Calculated properties

| formula | symmetry | system | functional | remark | result |
|---|---|---|---|---|---|
| monoclinic Ac₂N₂Te | #15 | - | r²SCAN | - | mean electron mass 0.44 m_e |
| orthorhombic SrYGa | #63 | - | r²SCAN | - | mean Bader charge (Sr) 0.79 e; mean Bader charge (Y) 0.86 e; mean Bader charge (Ga) -1.66 e |
| monoclinic Nb₂MoTe₆ | #12 | - | r2SCAN+rVV10 | - | quadrupole coupling size (Mo) 5.00 MHz; highest NQR line (Mo) 1.43 MHz |
| TaSi₂(10-10) [P6₄22]/Ce₂N₂Se(01-11) [P-3m1] | - | - | r2SCAN+rVV10 | - | shortest distance across 1.77 Å; interface dipole -0.09 eV |
| rhombohedral ordered Ga₀.₂Al₀.₈As₀.₂Sb₀.₈ | #160 | +3% (0001) biaxial strain | GGA-PBEsol | - | lowest optical phonon at the zone centre (negative if imaginary) 36.69 cm⁻¹ |
| tetragonal Ba₈In | #139 | - | r²SCAN | metallic, and in good metals electrons carry most of the heat | bulk over shear modulus 1.54; longitudinal sound speed 2.15 km/s; transverse sound speed 1.27 km/s; mean sound speed 1.40 km/s; Debye temperature 107 K; minimum lattice thermal conductivity 0.17 W/(m K) |
| monoclinic C₃H₅BrCuN₃S | #14 | - | r2SCAN+rVV10 | - | electron mass (at 2° from the normal to the ab plane) 1.6 m_e; electron mass (along b) 3.1 m_e; electron mass (at 2° from a) 14 m_e |
| tetragonal MnInAl₂ | #139 | - | r2SCAN-L | - | net moment 0.50 μB/atom |
| InGa2As3 | Cc | - | r2SCAN+rVV10 | without LO-TO splitting | top optical phonon 265 cm-1 |
| cubic NpPtSb | #216 | - | r²SCAN | - | energy of formation -1.08 eV/atom |
| Co2NiCu | P21/m | -1.5% uniaxial strain along [100] | HSE | doubtful: the cells may be in different spin or electronic states, so their differences needn't come from the stated change | density of states within about 0.2 eV of the Fermi level 0.247 states/eV per atom; spin polarisation near the Fermi level -19.09 %; largest spin moment on one atom 2.091 μB |
| ZrVF6 | Fm-3m | temperature: 300 | Boltzmann equation in the hybrid HSE06 | without scattering by spins | mean lattice thermal conductivity at 300 K by the Boltzmann equation in HSE06 4.91 W/(m K); lattice thermal conductivity in its worst direction at 300 K by the Boltzmann equation in HSE06 4.91 W/(m K); ratio of the best direction's lattice thermal conductivity to the worst's at 300 K by the Boltzmann equation in HSE06 1.00 |
| trigonal Hf₃VP₄ | #156 | - | HISS | - | net moment 0.27 μB/atom |
| monoclinic CuTaO₃ | #12 | - | an optimally tuned hybrid (PBE-based, with a spin-orbit correction) | - | theoretical excess of the least direct gap over the band gap, by the optimally tuned hybrid 0.04 eV |
| tetragonal tin disulfide | #122 | bismuth substitutional on tin (BiSn), on 1 of 10 sublattice sites | GGA-PBEsol | - | net spin moment of the cell 0.999 μB; largest spin moment on one atom 0.127 μB |
| Sr2CaO2I2 | C2/m | - | r²SCAN | - | volume 27.1 Å³/atom |